formula & method & remark & high-frequency dielectric constant & ε$_{s}$ \\
\hline
a-SnZnHfO$_{x}$ (Sn:Zn:Hf = 66:27:7) & r2SCAN+rVV10 & a learned potential made the glass & 4.29 & 15.3 \\
a-Sn-In-Zn-O (cation ratio Sn:In:Zn = 52:38:10) & r2SCAN+rVV10 & a learned potential made the glass & 4.40 & 17.5 \\
a-Al-Si-Y-O-N (cation ratio Al:Si:Y = 36:34:30, N/(N+O) = 0.11) & r2SCAN+rVV10 & a learned potential made the glass & 3.07 & 9.06 \\
a-SnZnWO$_{x}$ (Sn:Zn:W = 65:22:13) & r2SCAN+rVV10 & a learned potential made the glass & 4.27 & 14.8 \\
a-Si-Ba-B-O-N (cation ratio Si:Ba:B = 38:35:27, N/(N+O) = 0.19) & r2SCAN+rVV10 & a learned potential made the glass & 2.93 & 10.4 \\
a-Si–Sb–S (18 at.% Si, 21 at.% Sb and 61 at.% S) & r2SCAN+rVV10 & a learned potential made the glass & 5.31 & 10.2 \\
amorphous hafnium titanium oxide (Hf$_{0.8}$Ti$_{0.2}$O$_{2}$) & r2SCAN+rVV10 & a learned potential made the glass & 4.60 & 22.4 \\
a-ZrBiTiO$_{x}$ (Zr:Bi:Ti = 50:28:22) & r2SCAN+rVV10 & a learned potential made the glass & 5.05 & 26.2 \\
a-HfTaMgAlO$_{x}$ (Hf:Ta:Mg:Al = 49:23:17:11) & r2SCAN+rVV10 & a learned potential made the glass & 4.06 & 18.1 \\
amorphous Hf31Zr29La21Ti19 oxide & r2SCAN+rVV10 & a learned potential made the glass & 4.57 & 24.7 \\
a-Hf-Al-O-N (cation ratio Hf:Al = 64:36, N/(N+O) = 0.21) & r2SCAN+rVV10 & a learned potential made the glass & 4.47 & 18.5 \\
a-LaO (atomic ratio La:O = 40:60) & r2SCAN+rVV10 & a learned potential made the glass & 4.29 & 27.7 \\
a-Ge–Sb–Se (13 at.% Ge, 46 at.% Sb and 41 at.% Se) & r2SCAN+rVV10 & a learned potential made the glass & 15.6 & 35.1 \\
a-SnGaAlO$_{x}$ (Sn:Ga:Al = 60:21:19) & r2SCAN+rVV10 & a learned potential made the glass & 3.94 & 13.1 \\
a-GePbAlO$_{x}$ (Ge:Pb:Al = 50:36:14) & r2SCAN+rVV10 & a learned potential made the glass & 3.60 & 12.6 \\
amorphous Ge32Te35S33 & r2SCAN+rVV10 & a learned potential made the glass & 9.88 & 16.8 \\